DFT results

[r2SCAN] Zr3ZnN (Cmcm): maximum phonon energy = 65 meV
[r2SCAN] Nb3Au2 (I4/mmm): maximum phonon energy = 31 meV